First-principles data

Sn2SrSb2 in R-3m was studied in r2SCAN+rVV10, where its unit cell volume (hexagonal axes) equals 482.0 Å³ and its number of atoms in the cell equals 15.
In2ZnSiO6 in R-3 was studied in SCAN+rVV10, where its cell volume V (hexagonal axes) equals 308.3 Å³ and its number of formula units Z equals 3.
In2AsAlN4 in I-42m was studied in PBE, where its cell volume (16 atoms) equals 231.2 Å³.
Within r2SCAN, La2ON in R-3m is found to have a cell volume (hexagonal axes, 12 atoms) of 213.4 Å³.
Within r2SCAN, Mo5Hf in P4/mmm is found to have a conventional cell volume of 98.49 Å³ and a number of atoms in the cell of 6.
Within r2SCAN+D3(BJ), BiAgF4 in R-3m is found to have a cell volume (hexagonal axes, 18 atoms) of 277.0 Å³.
MoTaS2Se2 in P3m1 was studied in PBE+D3(BJ), where its unit-cell volume equals 115.4 Å³, its number of atoms in the cell equals 6 and its volume per atom equals 19.24 Å³.
Within r2SCAN+rVV10, NpBi2Tl3Te6 in C2/m is found to have a conventional cell volume (24 atoms) of 844.3 Å³.
HgCdTe2 in R3m was studied in PBEsol, where its cell volume (hexagonal axes) equals 421.7 Å³ and its number of formula units Z equals 3.
Within r2SCAN, barium tetragermanate-type BaSi4O9 in P321 is found to have a cell volume of 493.1 Å³ and a number of atoms in the cell of 42.
Ti2NiRh in P4/mmm was studied in PBEsol, where its unit cell volume equals 54.95 Å³ and its number of formula units Z equals 1.
Within PBEsol, Mo2W in Cmmm is found to have a unit cell volume of 185.4 Å³ and a number of formula units Z of 4.
Within r2SCAN, SrRa3S4 in Cmmm is found to have a unit cell volume (16 atoms) of 546.1 Å³.
CSi3 in P-4m2 was studied in GFN1-xTB (tight binding), where its volume of the unit cell equals 64.14 Å³ and its number of formula units Z equals 1.
Within r2SCAN, NiFeAs in P4/nmm is found to have a cell volume (Z = 2) of 77.40 Å³.
NaBi2RhO6 in R3 was studied in r2SCAN, where its cell volume V (hexagonal axes, 30 atoms) equals 408.3 Å³.